BeSnO3 in R-3c, (01-18) surface by DFT-r2SCAN => E_surf 1.62 J/m²